Calculated properties

At the PBE0 level, the (C_O–C_O) defect complex in monoclinic Ga2O3 (remark: the host may rearrange around C_O(+2)) shows a pairing energy (C_O[0] + C_O[+2] ⇌ (C_O–C_O)[+2], positive if bound) of 3.41 eV.

According to CCSD(T) embedded in RPA+, migration of the gold interstitial in CSi (4H, 1- charge state) (remark: The region's orbitals weren't clearly set apart from the rest in both structures, so the two regions may not be alike; this method missed its lab check) has a (0 0 1) in-plane migration barrier of 1.62 eV.